{"formula": "NdRh2P2", "sg": "P4/nmm", "xc": "r2SCAN", "unscreened plasma energy of free electrons [eV]": 3.54, "least unscreened plasma energy over polarisations [eV]": 2.67, "lowest plasmon [eV]": 18.98, "sunlight absorbed by an opaque piece [%]": 48, "daylight through a 10 nm film [%]": 31, "width of hyperbolic range [eV]": 0.00}
{"formula": "Sc3PtGa2AlGe2", "sg": "Amm2", "xc": "r2SCAN", "unscreened plasma energy of free electrons [eV]": 3.13, "least unscreened plasma energy over polarisations [eV]": 2.78, "lowest plasmon [eV]": 15.67, "sunlight absorbed by an opaque piece [%]": 49, "daylight through a 10 nm film [%]": 19, "width of hyperbolic range [eV]": 0.00}
{"formula": "Sc4SiTeSe2", "sg": "P2/m", "xc": "r2SCAN", "unscreened plasma energy of free electrons [eV]": 3.69, "least unscreened plasma energy over polarisations [eV]": 2.84, "lowest plasmon [eV]": 17.54, "sunlight absorbed by an opaque piece [%]": 58, "daylight through a 10 nm film [%]": 42, "width of hyperbolic range [eV]": 0.22}
{"formula": "Tb4Sb3", "sg": "I-43d", "xc": "r²SCAN+rVV10", "unscreened plasma energy of free electrons [eV]": 2.37, "lowest plasmon [eV]": 15.30, "sunlight absorbed by an opaque piece [%]": 54, "daylight through a 10 nm film [%]": 43, "mean interband ε2 from 800 to 2500 nm": 21}
{"formula": "C8H24Br3N4O4Pd", "sg": "C2", "xc": "r²SCAN+rVV10", "unscreened plasma energy of free electrons [eV]": 1.97, "least unscreened plasma energy over polarisations [eV]": 0.01, "lowest plasmon [eV]": 1.97, "interband onset [eV]": 6.10, "width of clear window above plasmon [eV]": 4.14, "sunlight absorbed by an opaque piece [%]": 77}
{"formula": "YSe2S", "sg": "Cmcm", "xc": "r²SCAN+rVV10", "unscreened plasma energy of free electrons [eV]": 7.11, "least unscreened plasma energy over polarisations [eV]": 0.31, "lowest plasmon [eV]": 3.49, "width of clear window above plasmon [eV]": 0.00, "plasmonic quality −ε1/ε2 at 633 nm": 4.2, "sunlight absorbed by an opaque piece [%]": 35}
{"formula": "NbCo4Ga", "sg": "F-43m", "xc": "r2SCAN", "unscreened plasma energy of free electrons [eV]": 2.63, "lowest plasmon [eV]": 16.88, "plasmonic quality −ε1/ε2 at 633 nm": 0.16, "sunlight absorbed by an opaque piece [%]": 37, "daylight through a 10 nm film [%]": 20, "mean interband ε2 from 800 to 2500 nm": 62}
{"formula": "CoP", "sg": "Pnma", "xc": "r2SCAN", "unscreened plasma energy of free electrons [eV]": 3.93, "least unscreened plasma energy over polarisations [eV]": 3.66, "lowest plasmon [eV]": 22.41, "sunlight absorbed by an opaque piece [%]": 52, "daylight through a 10 nm film [%]": 25, "width of hyperbolic range [eV]": 0.00}
{"formula": "Sc5Al3C4", "sg": "P4/mbm", "xc": "r2SCAN", "unscreened plasma energy of free electrons [eV]": 2.22, "least unscreened plasma energy over polarisations [eV]": 1.94, "lowest plasmon [eV]": 17.87, "sunlight absorbed by an opaque piece [%]": 57, "daylight through a 10 nm film [%]": 28, "width of hyperbolic range [eV]": 0.00}
{"formula": "Pt3AgAu2", "sg": "P-3m1", "xc": "r2SCAN", "unscreened plasma energy of free electrons [eV]": 6.82, "least unscreened plasma energy over polarisations [eV]": 5.36, "plasmonic quality −ε1/ε2 at 633 nm": 0.56, "sunlight absorbed by an opaque piece [%]": 30, "daylight through a 10 nm film [%]": 26, "width of hyperbolic range [eV]": 0.00}
{"formula": "Co8Ga", "sg": "I4/mmm", "xc": "r2SCAN", "unscreened plasma energy of free electrons [eV]": 5.56, "least unscreened plasma energy over polarisations [eV]": 5.10, "lowest plasmon [eV]": 13.09, "plasmonic quality −ε1/ε2 at 633 nm": 0.55, "sunlight absorbed by an opaque piece [%]": 30, "daylight through a 10 nm film [%]": 21}
{"formula": "Y3Rh2Ge4", "sg": "C2/m", "xc": "r2SCAN", "unscreened plasma energy of free electrons [eV]": 2.85, "least unscreened plasma energy over polarisations [eV]": 2.07, "lowest plasmon [eV]": 16.07, "sunlight absorbed by an opaque piece [%]": 48, "daylight through a 10 nm film [%]": 27, "width of hyperbolic range [eV]": 0.00}
{"formula": "Ti5Pd5Cu2", "sg": "C2/m", "xc": "r2SCAN", "unscreened plasma energy of free electrons [eV]": 2.68, "least unscreened plasma energy over polarisations [eV]": 1.54, "lowest plasmon [eV]": 11.70, "sunlight absorbed by an opaque piece [%]": 43, "daylight through a 10 nm film [%]": 22, "width of hyperbolic range [eV]": 0.00}
{"formula": "AgTe2", "sg": "P6_3/mmc", "xc": "r²SCAN+rVV10", "unscreened plasma energy of free electrons [eV]": 3.98, "least unscreened plasma energy over polarisations [eV]": 3.76, "lowest plasmon [eV]": 13.51, "plasmonic quality −ε1/ε2 at 633 nm": 0.26, "sunlight absorbed by an opaque piece [%]": 50}
{"formula": "LaAu4Al8Si", "sg": "I4/mmm", "xc": "r2SCAN", "unscreened plasma energy of free electrons [eV]": 4.26, "least unscreened plasma energy over polarisations [eV]": 3.24, "lowest plasmon [eV]": 15.14, "sunlight absorbed by an opaque piece [%]": 42, "daylight through a 10 nm film [%]": 29, "width of hyperbolic range [eV]": 0.00}
{"formula": "CoPt2S4", "sg": "Imma", "xc": "r2SCAN", "unscreened plasma energy of free electrons [eV]": 2.88, "least unscreened plasma energy over polarisations [eV]": 2.67, "lowest plasmon [eV]": 0.73, "width of clear window above plasmon [eV]": 0.00, "sunlight absorbed by an opaque piece [%]": 51, "daylight through a 10 nm film [%]": 24}